Simulation summary

BiPSeS3 [P-1] | r2SCAN | ion-clamped dielectric constant (r²SCAN) 6.88
monoclinic NaOH·H2O [Cc] | PBE0 | formation enthalpy -1.2 eV/atom [lab value: NaOH(H2O) (Pbca): formation enthalpy -173.24 kcal/mol]
orthorhombic barium titanium tin oxide Ba2TiSnO6 [Amm2] | HSE06 | computed energy gap 3.8 eV
tetragonal Y2PS [P4/mmm] | AM05 | atomic volume 21 A^3/atom